DFT results

PBEsol gives the magnesium nickel gold nitride MgNi₂AuN (P4/mmm, tetragonal) a unit cell volume (5 atoms) of 59.32 Å³.
revTPSS predicts that HfTiB4 (P6/mmm) has a cell volume V of 54.47 Å³ and a number of atoms in the cell of 6.
LDA gives the zinc titanium nitride ZnTiN₂ (I4₁/amd, tetragonal) a conventional cell volume of 150.9 Å³ and a number of formula units Z of 4.
PBE gives cubic double perovskite Ba₂BiTaO₆ a unit cell volume (40 atoms) of 653.6 Å³.
rev-vdW-DF2 predicts that the magnesium tin fluoride MgSn₂F₆ (R3, rhombohedral) has a cell volume V (hexagonal axes) of 444.4 Å³, a number of atoms in the cell of 27 and a volume per atom of 16.46 Å³.
MACE-MPA-0 (machine-learned potential) gives the sodium barium phosphide NaBaP (P6̄2m, hexagonal) a cell volume (9 atoms) of 257.8 Å³.
r2SCAN predicts that La8Co3Au2 (C2/m) has a cell volume V (26 atoms) of 812.0 Å³.
r2SCAN gives KLaNb4O12 (Pmn21) a cell volume V (36 atoms) of 479.5 Å³.
MACE-MPA-0 (machine-learned potential) predicts that B20 NiSi (P213) has a conventional cell volume of 89.61 Å³ and a number of atoms in the cell of 8.
HSE06 predicts that Ga2Al4O9 (C2/c) has a volume of the unit cell (Z = 4) of 530.4 Å³.
MS-B86bl predicts that ZrCuGeSi (P4/nmm) has a volume of the conventional unit cell of 127.4 Å³, a number of formula units Z of 2 and a volume per atom of 15.93 Å³.
MACE-MPA-0 (machine-learned potential) gives HfCrAu₆ intermetallic (P4/mmm, tetragonal) (remark: not the ground state) a unit cell volume (Z = 1) of 145.9 Å³.
AM05 predicts that VTaC2 (P4/mmm) has a unit-cell volume (4 atoms) of 39.88 Å³.
LDA predicts that Au₂ClI (Amm2, orthorhombic) has a volume of the conventional unit cell of 172.2 Å³ and a number of formula units Z of 2.
r2SCAN gives Be₁₅Sn₁₆CP₃₂ (P4̄, tetragonal) a conventional cell volume of 1261 Å³ and a number of atoms in the cell of 64.
r2SCAN predicts that Ba₂SnB₆O₆S₆ (R3̄, rhombohedral) has a cell volume (hexagonal axes) of 1286 Å³, a number of atoms in the cell of 63 and a volume per atom of 20.42 Å³.